First-principles data

[r2SCAN meta-GGA] La3Ga4Al2 (C2/m), (100) surface, ending in half a plane of La over Ga: out-of-plane displacement of outer lanthanum atoms (positive away from the slab centre) = -0.31 Å
[r2SCAN meta-GGA] (1 1 0)-oriented monoclinic NaGaCr2O8 surface (C2/m, no. 12), terminated by a half layer of O over Cr, a half layer of O and 2 O: out-of-plane displacement of outer oxygen atoms (positive away from the slab centre) = -0.11 Å
[r2SCAN meta-GGA] Pd5Se (C2/m), (001) surface, ending in half a plane of Se over Pd: out-of-plane displacement of outer selenium atoms (positive away from the slab centre) = -0.47 Å